DFT results

Within DFT-r2SCAN, Mg5Ni9P7 [P-6] is found to have a CIELAB lightness L* of 70, an a* of 4, a CIE b* of 4 and a chroma in the CIE L*a*b* colour space of 6.
Within DFT-r2SCAN, ZrCuAg [No. 187] is found to have a CIELAB lightness L* of 83, an a* of 1, a CIE b* of 2 and a chroma in the CIE L*a*b* colour space of 2.
La$_{8}$Si$_{5}$Sb [No. 82] was studied in DFT-r2SCAN, where its CIELAB lightness L* equals 72, its a* equals 0.00, its CIE b* equals -1 and its chroma in the CIE L*a*b* colour space equals 1.
YMg$_{5}$Pd [No. 63] was studied in DFT-r2SCAN, where its CIELAB lightness L* equals 88, its a* equals 0.00, its CIE b* equals 1 and its chroma in the CIE L*a*b* colour space equals 1.
Within DFT-r2SCAN, Zr$_{4}$PdCu$_{3}$ [No. 8] is found to have a CIELAB lightness L* of 79, an a* of 3, a CIE b* of 11 and a chroma in the CIE L*a*b* colour space of 11.
Within DFT-r2SCAN, Y$_{4}$Ni$_{2}$Zn$_{3}$ [No. 10] is found to have a CIELAB lightness L* of 78, an a* of 1, a CIE b* of 3 and a chroma in the CIE L*a*b* colour space of 3.
Within DFT-r2SCAN, Ti$_{6}$WRh$_{5}$ [No. 65] is found to have a CIELAB lightness L* of 81, an a* of -1, a CIE b* of 3 and a chroma in the CIE L*a*b* colour space of 3.
Y$_{2}$RhAu [No. 38] was studied in DFT-r2SCAN, where its CIELAB lightness L* equals 77, its a* equals 2, its CIE b* equals -1 and its chroma in the CIE L*a*b* colour space equals 2.